Computed values

orthorhombic La$_{3}$RuAu [Pnma, orthorhombic] was studied in DFT (r2SCAN), where its conventional cell volume (Z = 4) equals 579.4 Å³.

cubic LaAlO3 [Pm-3m] was studied in MACE-MPA-0 (machine-learned potential), where its cell volume (5 atoms) equals 55.51 Å³ and its volume per atom equals 11.10 Å³.

monoclinic Sr$_{3}$PtHfSnO$_{9}$ [P2$_{1}$/c, monoclinic] was studied in DFT (r2SCAN), where its volume of the unit cell equals 784.8 Å³, its number of atoms in the cell equals 60 and its volume per atom equals 13.08 Å³.

Cs4HFI2 [Cmmm] was studied in SevenNet-0 (machine-learned potential), where its volume of the unit cell equals 758.5 Å³ and its number of formula units Z equals 2.

cubic perovskite SrNbO$_{3}$ was studied in DFT (r2SCAN), where its unit cell volume (Z = 1) equals 65.85 Å³.

Within DFT (PBEsol), monoclinic Ba$_{3}$CdGe$_{4}$Si [Cm, monoclinic] is found to have a unit cell volume (18 atoms) of 481.0 Å³.

Within DFT-LDA, hexagonal Na3Bi [P63/mmc] is found to have a unit cell volume (Z = 2) of 230.3 Å³.

Within r2SCAN+U, monoclinic ZnNi$_{4}$O$_{5}$ [C2/m, monoclinic] is found to have a cell volume V (Z = 2) of 185.2 Å³.

Within DFT (PBE), monoclinic MgMnOS [Cm, monoclinic] is found to have a conventional cell volume (8 atoms) of 111.9 Å³ and a volume per atom of 13.99 Å³.

Within DFT (PBEsol), orthorhombic MnTaO$_{2}$Se$_{2}$ [Cmmm, orthorhombic] is found to have a unit cell volume of 194.4 Å³ and a number of atoms in the cell of 12.

Within DFT (PBEsol), Cd₄Hg₂SeSTe₄ [C222] is found to have a unit cell volume of 758.6 Å³ and a number of atoms in the cell of 24.

Within SevenNet-0 (machine-learned potential), Ca2Cu3O4Cl2 [I4/mmm] is found to have a cell volume of 352.5 Å³ and a number of atoms in the cell of 22.

Within GFN1-xTB (tight binding), orthorhombic In$_{4}$GaNAs$_{4}$ [Imm2, orthorhombic] is found to have a cell volume V (Z = 2) of 479.8 Å³.

Within PBEsol+D3(BJ), trigonal HgZn$_{3}$Te$_{4}$ [P3m1, trigonal] is found to have a cell volume of 226.1 Å³, a number of formula units Z of 1 and a volume per atom of 28.26 Å³.

Within DFT (r2SCAN), hexagonal Zr$_{6}$CuAs$_{2}$ [P$\bar{6}$2m, hexagonal] is found to have a unit-cell volume (9 atoms) of 177.9 Å³.

rhombohedral Cs$_{2}$KAcI$_{6}$ [R3, rhombohedral] was studied in r2SCAN+rVV10, where its unit-cell volume (hexagonal axes) equals 1566 Å³, its number of atoms in the cell equals 30 and its volume per atom equals 52.20 Å³.

rhombohedral AuIn$_{2}$Ga [R3m, rhombohedral] was studied in DFT (PBEsol), where its conventional cell volume (hexagonal axes, 12 atoms) equals 275.2 Å³.

Within r2SCAN+rVV10, Fe3RuGa12 [Amm2] is found to have a unit-cell volume (Z = 2) of 508.0 Å³.

Within SOGGA, trigonal EuMn$_{2}$P$_{2}$ [P$\bar{3}$m1, trigonal] is found to have a cell volume of 80.62 Å³, a number of atoms in the cell of 5 and a volume per atom of 16.12 Å³.

Within DFT (r2SCAN), Mg8Zn2Ga [C2/m] is found to have a unit cell volume (22 atoms) of 440.2 Å³.

Within PET-OMat-S (machine-learned potential), Y2FeAg [P4/mmm] is found to have a volume of the unit cell (Z = 1) of 85.04 Å³ and a volume per atom of 21.26 Å³.

orthorhombic CsRbBr$_{2}$F$_{2}$ [Cmcm, orthorhombic] was studied in PET-MAD-S 1.6 (machine-learned potential), where its unit cell volume equals 696.9 Å³ and its number of formula units Z equals 4.

Within DFT (r2SCAN), tetragonal TiTaGe [P4/nmm, tetragonal] is found to have a unit cell volume of 102.5 Å³, a number of formula units Z of 2 and a volume per atom of 17.08 Å³.

Within RPBE, Mn2PtNi [Pmmm] (remark: doubtful) is found to have a cell volume of 49.46 Å³ and a number of atoms in the cell of 4.

Within HSE06+D3, tetragonal NdBiOS$_{2}$ [P4/nmm, tetragonal] is found to have a unit cell volume of 214.0 Å³ and a number of atoms in the cell of 10.

Within SG4, orthorhombic Ba$_{3}$SiS [Imma, orthorhombic] is found to have a volume of the conventional unit cell (20 atoms) of 771.6 Å³.

PtCu4 [Immm] was studied in DFT (PBE), where its unit cell volume (10 atoms) equals 128.3 Å³.

trigonal Nd$_{23}$Al$_{6}$Zr$_{5}$N$_{24}$ [P$\bar{3}$m1, trigonal] was studied in DFT (r2SCAN), where its unit-cell volume (58 atoms) equals 994.7 Å³.

tetragonal Sc$_{5}$ZrRh$_{4}$ [P4/mmm, tetragonal] was studied in DFT (r2SCAN), where its unit cell volume equals 179.7 Å³ and its number of atoms in the cell equals 10.

Within DFT (r2SCAN), rhombohedral RbScO$_{2}$ [R$\bar{3}$m, rhombohedral] is found to have a volume of the unit cell (hexagonal axes) of 175.8 Å³ and a number of formula units Z of 3.

trigonal Cs$_{3}$LiMg$_{2}$Br$_{8}$ [P$\bar{3}$m1, trigonal] was studied in r2SCAN+rVV10, where its volume of the conventional unit cell equals 492.8 Å³ and its number of atoms in the cell equals 14.

AcZn2 [P63/mmc] was studied in DFT (r2SCAN), where its cell volume (Z = 2) equals 152.6 Å³.